First-principles data

r2SCAN run on Ag4 Au5 Zn1 in P2/m, no. 10 finished: conventional cell volume = 170.7 Å³, number of atoms in the cell = 10
r2SCAN run on C48 Mg31 Zr1 in Cm, no. 8 finished: volume of the conventional unit cell = 1744 Å³, number of atoms in the cell = 160
PBEsol run on Sn2Pb3SeTe4 in Cm finished: volume of the conventional unit cell (20 atoms) = 630.6 Å³
r2SCAN run on Ca1 O5 U1 Zn1 in Pm, no. 6 finished: cell volume (Z = 10) = 999.2 Å³
r2SCAN run on ZrFeRu2B2 in P-6m2 finished: unit-cell volume (Z = 1) = 77.16 Å³
r2SCAN run on As6 Ga7 N1 in R3m, no. 160 finished: volume of the conventional unit cell (hexagonal axes, Z = 3) = 885.9 Å³
PET-MAD-S 1.6 (machine-learned potential) run on GST (Ge2Sb2Te5) in Cm, no. 8 finished: cell volume = 573.3 Å³, number of formula units Z = 2
r2SCAN run on C1 Ni1 Sr1 in Cm, no. 8 finished: unit cell volume (Z = 6) = 314.5 Å³
r2SCAN run on ordered Pd5Se0.5S0.5 in P-1, no. 2 finished: unit cell volume (12 atoms) = 181.6 Å³
r2SCAN run on C3 Ga1 Sr1 in P6/mmm, no. 191 finished: unit cell volume (Z = 2) = 152.3 Å³
r2SCAN run on Mg2 P4 Pb1 Si1 in I-4, no. 82 finished: volume of the conventional unit cell = 375.7 Å³, number of formula units Z = 2
rVV10 run on hcp silver finished: conventional cell volume = 36.40 Å³, number of atoms in the cell = 2
r2SCAN run on YAuAl3 in I4mm finished: unit-cell volume = 194.3 Å³, number of atoms in the cell = 10
PET-MAD-S 1.6 (machine-learned potential) run on Al4 Mo3 Ti3 in Amm2, no. 38 finished: volume of the conventional unit cell = 316.8 Å³, number of atoms in the cell = 20
SCAN+rVV10 run on Au2 Se3 Si1 in Cmc2_1, no. 36 finished: cell volume (Z = 4) = 604.3 Å³, volume per atom = 25.18 Å³
r2SCAN run on Mn2 Mo1 in C2/m, no. 12 (remark: doubtful) finished: cell volume = 170.4 Å³, number of formula units Z = 4